DFT results

Al<sub>4</sub>SiO<sub>8</sub> (No. 12), at 600 K | r²SCAN | lattice thermal conductivity (a) 7.7 W/(m K) | lattice thermal conductivity (b) 18 W/(m K) | lattice thermal conductivity (c) 9.9 W/(m K)
Rb<sub>3</sub>Ca<sub>2</sub>UO<sub>6</sub> (No. 12) | r²SCAN+U shifted to the HSE06 gap | refractive index at long wavelengths 1.82 | electronic permittivity 3.32 | refractive index at 589 nm 1.85 | birefringence at long wavelengths 0.041 | birefringence at 589 nm 0.044 | Abbe number 39
La<sub>2</sub>CuAu<sub>3</sub>Zn<sub>4</sub> (No. 115) | r²SCAN | mean Bader charge (La) 1.64 e | mean Bader charge (Cu) -0.35 e | mean Bader charge (Au) -1.18 e | mean Bader charge (Zn) 0.15 e
RuFeIr<sub>3</sub>, thin (001)-oriented layer, about 10 Å thick (on the ordered crystal's own axes) | r²SCAN (remark: doubtful) | calculated band gap 0.0 eV
InAl<sub>2</sub>P<sub>2</sub>As (No. 119) | DFT-LDA | calculated smallest direct gap 1.652 eV
Ca<sub>3</sub>Ni<sub>2</sub>Ga<sub>9</sub> (No. 71) | r²SCAN | reflectance (450 nm) 54 % | reflectance (550 nm) 55 % | reflectance (633 nm) 59 % | reflectance (650 nm) 59 %
Ag3PdSc3O8 (C2/m) | r²SCAN | mean on site force constant (Ag) 123 N/m | mean on site force constant (Pd) 521 N/m | mean on site force constant (Sc) 238 N/m | mean on site force constant (O) 198 N/m
Mn<sub>4</sub>GaSiC<sub>2</sub> (No. 187) | r²SCAN | reflectance (450 nm) 50 % | reflectance (550 nm) 57 % | reflectance (633 nm) 57 % | reflectance (650 nm) 56 %